Computed values

When orthorhombic Bi₂O₅Si (Cmc2₁) is calculated with r2SCAN meta-GGA, the αa (300 K) is 9.2 ppm/K, the thermal expansion coefficient along the b axis at 300 K is 7.6 ppm/K and the αc(300 K) is 0.9 ppm/K.
When ordered Ga₀.₅Al₀.₅Sb (P4̄m2) is calculated with r²SCAN+rVV10, the αa (300 K) is 5.3 ppm/K, the thermal expansion coefficient along the b axis at 300 K is 5.3 ppm/K and the αc(300 K) is 5.5 ppm/K.
We ran r2SCAN meta-GGA on B₆CaHfO₁₈Sr₆ (R3̄) and found that its αa (300 K) is 21.0 ppm/K, its thermal expansion coefficient along the b axis at 300 K is 21.0 ppm/K and its αc(300 K) is 6.1 ppm/K.
We ran r²SCAN+rVV10 on ordered InSb₀.₅As₀.₅ (P4̄m2) and found that its αa (300 K) is 5.4 ppm/K, its thermal expansion coefficient along the b axis at 300 K is 5.4 ppm/K and its αc(300 K) is 4.7 ppm/K.
We ran r2SCAN meta-GGA on ordered LiTa₀.₇₅Nb₀.₂₅O₃ (R3) and found that its αa (300 K) is 15.8 ppm/K, its thermal expansion coefficient along the b axis at 300 K is 15.8 ppm/K and its αc(300 K) is 3.2 ppm/K.